According to r²SCAN+rVV10 shifted to the HSE06 gap, Cs3CdNO3I4 (Pnma) has an onset of direct absorption at 1 per μm of 4.26 eV, a calculated onset above band gap of 0.02 eV, an onset of direct absorption at 10 per μm of 4.69 eV, a direct absorption at 589 nm of 0.00 per μm and an efficiency of an ideal solar cell 0.5 μm thick by direct absorption of 0.0 %.

According to r²SCAN+rVV10 shifted to the HSE06 gap, CaTlTeI (R3m) has an onset of direct absorption at 1 per μm of 3.36 eV, a calculated onset above band gap of 0.72 eV, an onset of direct absorption at 10 per μm of 3.53 eV, a direct absorption at 589 nm of 0.00 per μm and an efficiency of an ideal solar cell 0.5 μm thick by direct absorption of 2.3 %.

At the r²SCAN+rVV10 shifted to the HSE06 gap level, BaIn2Br6 (R3) shows an onset of direct absorption at 1 per μm of 3.53 eV, a calculated onset above band gap of 0.67 eV, an onset of direct absorption at 10 per μm of 4.00 eV, a direct absorption at 589 nm of 0.00 per μm and an efficiency of an ideal solar cell 0.5 μm thick by direct absorption of 0.8 %.

According to r²SCAN shifted to the HSE06 gap, MgSr2RaSi2O8 (P-3m1) has an onset of direct absorption at 1 per μm of 6.75 eV, a calculated onset above band gap of 0.34 eV, an onset of direct absorption at 10 per μm of 7.51 eV, a direct absorption at 589 nm of 0.00 per μm and an efficiency of an ideal solar cell 0.5 μm thick by direct absorption of 0.0 %.